NaZn2GaSe4 (I-42m) | r²SCAN+rVV10 | mass that the first step takes up as O2: 3.2 %